[r²SCAN with spin–orbit coupling] CrRuAs [Pnma]: Ru orbital magnetic moment (spin quantization axis along a) = -0.002 μB, Ru orbital magnetic moment (spin quantization axis along b) = 0.003 μB
[r²SCAN+rVV10 with HSE06 band edges] Te2O3F2 [P-1], interstitial H: number of unpaired electrons (q = +1) = 0.00, number of unpaired electrons (q = 0) = 1, number of unpaired electrons (q = -1) = 0.00
[DFT-PBEsol] Fe4NiGa2 [R-3m], C_i^{0} defect, periodic cell with 28 atoms: DOS near E_F (about ±0.4 eV) = 0.578 states/eV per atom, DOS spin polarization near E_F = -9.39 %, maximum site-projected spin moment = 2.382 μB
[DFT-r2SCAN] LaPdAuSn [P-3m1] (remark: metallic, and in good metals electrons carry most of the heat): bulk/shear modulus ratio = 3.38, compressional wave velocity = 3.47 km/s, transverse sound velocity = 1.60 km/s, Debye-averaged speed of sound = 1.80 km/s, Debye temp. = 188 K, κ_ph,min = 0.46 W/(m K)
[r²SCAN+rVV10] melt-quenched amorphous Zr0.59Hf0.35Ti0.06Ox (remark: a learned potential made the glass): mass density ρ_m = 6.714 g/cc, Young modulus = 134.027 GPa, average coordination number of the cations = 6.394, mean bond length = 2.109 Å, energy of formation ΔE_f = -3.651 eV per atom
[DD-RSH-CAM] CuAu-ordered GaAs0.5P0.5, P_Ga defect: double donor level (+2/+1) above E_v = 0.86 eV, double donor level (+2/+1) below E_c = 1.05 eV, donor level (+1/0) above E_v = 1.13 eV, donor level (+1/0) below E_c = 0.77 eV, acceptor level (0/-1) above E_v = 1.78 eV, acceptor level (0/-1) below E_c = 0.12 eV
[r²SCAN+SOC] Ti2Ni2SiGe [P21/m], at 8 GPa (remark: doubtful: the average over energy may be far from the value at the Fermi level itself, and can even change the other way): DOS near E_F (about ±0.4 eV) = 0.450 states/eV per atom
[DFT-HSE06] Mg2GaSbN4 [Pmn21], N vacancy, site 2a at 0 0.34 0.13 (remark: further charges may be stable): double donor level (+2/+1) above E_v = 0.09 eV, double donor level (+2/+1) below E_c = 2.56 eV, donor level (+1/0) above E_v = 2.61 eV, donor level (+1/0) below E_c = 0.03 eV
[DFT-r2SCAN] GdYO2 [R-3m]: Fermi-level DOS projected onto Gd 5d orbitals (per eV per Gd atom) = 0.65, Fermi-level DOS projected onto Gd 4f orbitals (per eV per Gd atom) = 0.043, Fermi-level DOS projected onto Y 4d orbitals (per eV per Y atom) = 0.065, Fermi-level DOS projected onto O 2p orbitals (per eV per O atom) = 0.011
[r²SCAN with spin–orbit coupling] ordered Mg0.5Hg0.25Zn0.25Se [I-42m], valence-band holes: Seebeck coefficient α for a doping density of 1e+18/cm³ at room temperature = 540 μV K⁻¹, Seebeck coefficient α for a doping density of 1e+19/cm³ at room temperature = 346 μV K⁻¹, Seebeck coefficient α for a doping density of 1e+20/cm³ at room temperature = 168 μV K⁻¹, Seebeck coefficient α for a doping density of 1e+21/cm³ at room temperature = 60 μV K⁻¹
[r²SCAN+rVV10] SrIn2SnBr6 [R3]: electron effective mass m_n* (density of states) = 1.3 m0, N_c at room temperature = 3.5e+19 per cm³, E_CB2 − E_CB1 = 0.57 eV, hole effective mass = 1.5 m0, hole DOS effective mass = 1.5 m0, VB effective density of states at room temperature = 4.6e+19 per cm³
[r²SCAN+U] BaBiCoO4 [P-1]: energy above hull (E_hull) = 92 meV/atom, mass per unit volume = 6.04 g/cc, formation energy per atom including spin-orbit coupling = -1.721 eV per atom
[r²SCAN+rVV10] gallium oxide chloride [Pmmn]: out-of-plane distance between a layer's outermost nuclei = 5.16 Å, lattice strain on going from bulk to free-standing monolayer = 0.0 %, interlayer spacing in the crystal = 7.87 Å, min. interlayer contact length = 3.67 Å
[r²SCAN with spin–orbit coupling] MnNi2PdN [P4/mmm]: magnetic anisotropy energy density = -2.75 MJ/m³, E_MCA = -0.32 meV per magnetic atom, spin magnetization μ₀M = 1.03 T
[r²SCAN+rVV10] melt-quenched amorphous SnInOx (Sn:In = 51:49) (remark: a learned potential made the glass): dens. = 6.70 g/cc
[r²SCAN+U] YInMo2O8 [P-3m1] (remark: has imaginary modes; without LO-TO splitting): highest phonon wavenumber at q = 0 (without LO–TO splitting) = 967 cm^-1
[r²SCAN shifted to the HSE06 gap with spin–orbit coupling] Cd3ZnTe4 [I-42m]: long-wavelength refractive index = 2.71, ion-clamped dielectric constant = 7.32, refractive index at a wavelength of 589 nm = 3.03, double refraction at long wavelengths = 0.005, birefringence value (Δn) at λ = 589 nm = 0.016, direct optical absorption onset E_onset at 1 μm⁻¹ = 1.63 eV
[DFT-r2SCAN] Sc2Ni2In(110) surface [P4/mbm], top layer half a layer of In, then Sc: surface formation energy = 1.61 J/m²
[HISS] Cd2AgZn [P4mm]: computed band gap = 0.00 eV
[DFT-r2SCAN] CaTi2Pd9 [P4/mmm]: DOS at E_F = 0.45 per eV per atom
[RPA@r²SCAN] Ta4Nb3 [P6/mmm]: formation energy = 0.15 eV per atom
[r²SCAN+rVV10] RbLaS2 [R-3m], evaluated at temperature T = 300 K: heat-carrier mean free path (median) = 24 nm, median group velocity v_g of the heat carriers = 2.1 km/s, median τ_ph (heat carriers) = 11 ps
[DFT-r2SCAN] V3NiRu2 [Cmmm]: atomic volume = 13.0 Å3/atom
[r²SCAN+rVV10] P63/mmc La(0001) on R-3c Al2O3(0001): shortest distance across the interface = 2.52 Å, interfacial dipole = 0.486 eV
[HSE06+D3(BJ)] C6H10O6 [C2], at 6 GPa: atomic volume = 7.3 Å3/atom
[r²SCAN+U] CuMnVO4 [Cmcm], (111) surface, ending in half a plane of Mn over O: m_loc of the uppermost Mn sites = 3.91 μB
[r²SCAN+rVV10] melt-quenched amorphous boron-hydrogen (59 at.% B and 41 at.% H, ρ = 1.820 g/cm³) (remark: a learned potential made the glass; the glass is under strong stress): ε_∞ = 6.85, static dielectric constant = 8.43
[DFT-r2SCAN] GaSi3C3N [Pm], at 300 K: κ_L ∥ a (within one 100 nm grain) = 29 W/(m K), b-axis κ_ph within one 100 nm crystallite = 58 W/(m K), lattice thermal conductivity along the c axis within a single 100 nm grain = 30 W/(m K)
[DFT-r2SCAN] Ti4WCo3 [P4/mmm]: main component V_zz of the EFG tensor at W = 19.8 ×10²¹ V/m², W-site field-gradient asymmetry parameter = 0.00
[r²SCAN+U] NiTaO4 [P2/c], evaluated at temperature T = 600 K: phonon thermal conductivity along the a axis = 4.1 W/(m K), lattice thermal conductivity along the b axis = 3.2 W/(m K), κ_lat (c axis) = 4.0 W/(m K)
[r²SCAN shifted to the HSE06 gap] CuBeAsO4 [I-4]: ordinary index n_o at 589 nm (E ⊥ c) = 1.93, refractive index for 589 nm light polarised parallel to the c-axis = 1.83
[r²SCAN+rVV10] Hg2TeF5 [C2]: mass per unit volume = 6.72 g/cc, decomposition energy ΔE_d (compound minus competing phases) = 30 meV/atom, atomization energy per atom = 2.77 eV per atom, total density of states (TDOS) at E_F = 0.03 per eV per atom